crystal & space group & functional & result \\
\hline
YPd6Bi & P4/mmm & DFT-PBEsol & volume of the conventional unit cell (Z = 1) 133.6 Å³ \\
Sr$_{14}$Nb$_{6}$O$_{29}$ & P1, no. 1 & DFT-HSE06 & volume of the conventional unit cell (Z = 1) 764.9 Å³ \\
VS & Pnma, no. 62 & CHGNet 0.3.0 (machine-learned potential) & volume of the conventional unit cell (Z = 4) 108.0 Å³ \\
BaSrZr$_{2}$O$_{6}$ & I$\bar{4}$2m, no. 121 & SevenNet-0 (machine-learned potential) & volume of the conventional unit cell 297.6 Å³; number of formula units Z 2 \\
Sb$_{2}$STe$_{2}$ & P3m1, no. 156 & PET-MAD-S 1.6+D3(BJ) (machine-learned potential) & volume of the conventional unit cell 444.5 Å³; number of atoms in the cell 15 \\
NiSi & Pmmn & DFT-PBE & volume of the conventional unit cell (4 atoms) 46.84 Å³; volume per atom 11.71 Å³ \\
NiMn & P4/mmm, no. 123 & MEAM (force field) & volume of the conventional unit cell 23.40 Å³; number of formula units Z 1 \\
Si-XII & - & DFT (LDA) & volume of the conventional unit cell (hexagonal axes) 418.3 Å³; number of atoms in the cell 24 \\